[Boltzmann equation in r²SCAN+rVV10] LiSi2As3 [Cmc21], temperature: 300: direction-averaged lattice thermal conductivity κL at 300 K from dispersion-corrected r2SCAN = 14.1 W/m·K, smallest principal value of the lattice thermal conductivity tensor at 300 K from the Boltzmann transport equation with r²SCAN = 13.44 W/m·K, max-to-min anisotropy ratio of the phonon thermal conductivity at 300 K from r²SCAN BTE calculations = 1.14, ⟨Γ/ω⟩ (phonon BTE, r2SCAN, 300 K) = 0.48 %, coherence fraction κC/(κP + κC) at 300 K from r2SCAN BTE calculations = 0.91 %
[Boltzmann equation in r²SCAN+rVV10] Zn3Sn2P4Te [I-4m2], temperature: 300: direction-averaged lattice thermal conductivity κL at 300 K from dispersion-corrected r2SCAN = 19.0 W/m·K, smallest principal value of the lattice thermal conductivity tensor at 300 K from the Boltzmann transport equation with r²SCAN = 11.00 W/m·K, max-to-min anisotropy ratio of the phonon thermal conductivity at 300 K from r²SCAN BTE calculations = 2.09, ⟨Γ/ω⟩ (phonon BTE, r2SCAN, 300 K) = 0.50 %, coherence fraction κC/(κP + κC) at 300 K from r2SCAN BTE calculations = 0.00 %
[Boltzmann equation in r²SCAN+rVV10] WO2 [R3m], temperature: 300: direction-averaged lattice thermal conductivity κL at 300 K from dispersion-corrected r2SCAN = 180.0 W/m·K, smallest principal value of the lattice thermal conductivity tensor at 300 K from the Boltzmann transport equation with r²SCAN = 4.27 W/m·K, max-to-min anisotropy ratio of the phonon thermal conductivity at 300 K from r²SCAN BTE calculations = 62.78, ⟨Γ/ω⟩ (phonon BTE, r2SCAN, 300 K) = 0.33 %, coherence fraction κC/(κP + κC) at 300 K from r2SCAN BTE calculations = 0.02 %